[r2SCAN+U] Mg2TaVO6 (R3, #146): formation energy = -3.0 eV/atom
[r²SCAN] ScBe5 (P6/mmm, #191) (remark: without LO-TO splitting): highest zone-center phonon = 702 cm-1
[r2SCAN shifted to the HSE06 gap] YAgW2O8 (C2/m, #12): onset of direct absorption at 1 per μm = 4.73 eV, theoretical onset above band gap = 0.22 eV, onset of direct absorption at 10 per μm = 5.16 eV, direct absorption at 589 nm = 0.00 per μm, efficiency of an ideal solar cell 0.5 μm thick by direct absorption = 0.0 %
[r²SCAN] BaRh2AsP (I4mm, #107): mean Bader basin volume (Ba) = 26.1 Å³, mean Bader basin volume (Rh) = 17.5 Å³, mean Bader basin volume (As) = 22.5 Å³, mean Bader basin volume (P) = 19.4 Å³
[mBEEF] TaRh6Pt5 (Cmmm), (010) surface, 11.6 Å film (remark: doubtful: it includes the strain energy of another functional's geometry): surface energy = 2.0 J/m2
[SevenNet-l3i5 (machine-learned potential)] LaGaIn2O6 (R-3, #148) (remark: without LO-TO splitting): highest zone-center phonon = 563 cm-1
[r2SCAN+rVV10] Ga2Te2S (Imm2): electron density of states mass = 0.60 m_e, effective density of conduction states at 300 K = 1.2e+19 per cm³, distance to the next conduction band = 0.25 eV, hole mass = 0.61 m_e, hole density of states mass = 1.1 m_e, effective density of valence states at 300 K = 2.7e+19 per cm³
[GGA-PBEsol] KBeP (P-6m2, #187): lowest optical phonon at the zone centre (negative if imaginary) = 130.8 cm⁻¹
[GGA-PBEsol] NbRu2 (P-6m2, #187): density = 11.13 g/cm³, mean distance to the nearest neighbour = 2.681 Å, lattice constant a = 2.759 Å, lattice constant c = 13.36 Å, mean distance from the Nb site to its 12 nearest neighbours = 2.780 Å
[GGA-PBEsol] SrHfV2O8 (P-3m1): formation energy = -2.9 eV/atom
[LAK] TiTaRe2Mo2 (Imm2, #44), at 5 GPa: theoretical band gap = 0.0 eV
[HSE06] In3BN2P2 (P3m1, #156), biaxially strained by -2.4% in the (0001) plane: density of states within about 0.2 eV of the Fermi level = 0.070 states/eV per atom
[GGA-PBEsol] AgGa2AsSe2 (I-4m2, #119) (remark: without LO-TO splitting): highest zone-center phonon = 266 cm-1
[r2SCAN+rVV10] La2AlSe (Cmcm, #63): absorption of a small sphere in water (400 to 700 nm) = 26 μm²/μm³, absorption of a small sphere in water (700 to 1350 nm) = 9.5 μm²/μm³
[r2SCAN+rVV10] K4AsBr (I4_1/amd, #141): electron density of states mass = 0.22 m_e, effective density of conduction states at 300 K = 2.6e+18 per cm³, distance to the next conduction band = 1.12 eV, hole mass = 3.1 m_e, hole density of states mass = 6.3 m_e, effective density of valence states at 300 K = 4e+20 per cm³
[r²SCAN] SrCu2F6 (C2/m, #12): nearest neighbours (Cu–F) = 1.89 Å, nearest neighbours (Sr–F) = 2.42 Å
[r²SCAN] V4SiC2P (P-6m2, #187): electrons per atom (filled shells, P 3p) = 3.6, band centre from the Fermi level (filled shells, P 3p) = -4.64 eV
[r²SCAN] Mg7Zn2Al2 (C2/m, #12): theoretical band gap = 0.0 eV
[r²SCAN] Ta2O5 (Cm, #8) (remark: signs depend on the cell's orientation): piezoelectric stress coefficient (e31) = -0.42 C/m², piezoelectric stress coefficient (e32) = 1.02 C/m², piezoelectric stress coefficient (e33) = -1.30 C/m², piezoelectric stress coefficient (e35) = 0.33 C/m²
[B3LYP] Cs3K2AgSb2 (R-3m, #166): theoretical widest gap near the Fermi level = 1.770 eV, theoretical gap between filled and empty levels = 1.770 eV
[HSE06] C6H9GdO9 (P2_1, #4): theoretical band gap = 6.4 eV
[r²SCAN] Mg5Ga2Sn2 (Cmce): unscreened plasma energy of free electrons = 4.88 eV, least unscreened plasma energy over polarisations = 3.26 eV, lowest plasmon = 12.85 eV, plasmonic quality −ε1/ε2 at 633 nm = 0.93, sunlight absorbed by an opaque piece = 24 %, daylight through a 10 nm film = 17 %
[HSE06] Ba4Sn3O10 (I4/mmm, #139), Vac_Ba, reduced coordinates (0, 0, 0.3), position 4e (remark: further charges may be stable): transition level above valence band (+2/-1) = 0.52 eV, transition level below conduction band (+2/-1) = 2.61 eV, transition level above valence band (-1/-2) = 0.78 eV, transition level below conduction band (-1/-2) = 2.35 eV
[r²SCAN] HfRuTe (F-43m, #216): mean phonon frequency (Hf) = 131 cm-1, mean phonon frequency (Ru) = 182 cm-1, mean phonon frequency (Te) = 153 cm-1